- TiCrN2 (space group P4/mmm): DFT-PBE volume of the conventional unit cell 37.01 Å³, number of formula units Z 1
- tetragonal MgYScPt2 (space group I-4m2): SevenNet-0 (machine-learned potential) volume of the conventional unit cell (Z = 2) 212.9 Å³